Simulation summary

* copper zirconate in P2$_1$/c: r2SCAN+U+rVV10 unit cell volume (20 atoms) 219.0 Å³
* cadmium mercury selenide (Cd$_2$HgSe$_3$) in Imm2: Stillinger-Weber (force field) unit cell volume 334.1 Å³, number of atoms in the cell 12